{"formula": "FePd12Pt3", "sg": "No. 229", "xc": "r2SCAN", "cell volume V (32 atoms) [Å³]": 476.2}
{"formula": "Li5AgH4At2", "sg": "No. 21", "xc": "PBEsol", "cell volume V (Z = 2) [Å³]": 364.4}
{"formula": "Rh3Zn", "sg": "No. 47", "xc": "HSE06", "cell volume V (4 atoms) [Å³]": 54.26}
{"formula": "TaNbVN3", "sg": "No. 174", "xc": "PET-MAD-S 1.6 (machine-learned potential)", "cell volume V (6 atoms) [Å³]": 64.51, "volume per atom [Å³]": 10.75}
{"formula": "Sc2Se3", "sg": "No. 70", "xc": "PBEsol", "cell volume V (80 atoms) [Å³]": 1856}
{"formula": "Mg2Zn5Ga4", "sg": "No. 71", "xc": "r2SCAN", "cell volume V [Å³]": 386.3, "number of formula units Z": 2}
{"formula": "MgNi(BO3)2", "sg": "No. 148", "xc": "r2SCAN+U", "cell volume V (hexagonal axes) [Å³]": 255.6, "number of formula units Z": 3}
{"formula": "ZnIn2Se4", "sg": "P-42m", "xc": "r2SCAN", "cell volume V (7 atoms) [Å³]": 190.8}
{"formula": "Cd2GeO4", "sg": "No. 12", "xc": "LDA", "cell volume V [Å³]": 160.5, "number of formula units Z": 2}
{"formula": "CuIn", "sg": "No. 123", "xc": "PBEsol", "cell volume V (Z = 1) [Å³]": 33.49, "volume per atom [Å³]": 16.75}
{"formula": "SnS2", "sg": "No. 36", "xc": "rev-vdW-DF2", "cell volume V [Å³]": 276.7, "number of atoms in the cell": 12}
{"formula": "TlInCr2O8·2H2O", "sg": "No. 12", "xc": "r2SCAN", "cell volume V [Å³]": 442.1, "number of atoms in the cell": 36}